Calculated properties

## Cs2Te3 (Cmc21, No. 36)
r²SCAN+rVV10 results
lowest zone-center optical phonon frequency: 27 cm^-1
highest zone-centre vibrational frequency including the LO shift: 167 cm^-1
mean infrared-active phonon frequency: 67 cm^-1